Calculated properties

ScInW$_{2}$N$_{6}$ (Pm, No. 6) by HSE06 hybrid DFT (remark: doubtful: it includes the strain energy of another functional's geometry) -> ΔH$_{mix}$ relative to ScWN$_{3}$ (P21/m) and InWN$_{3}$ (P21/m) 18.50 meV per atom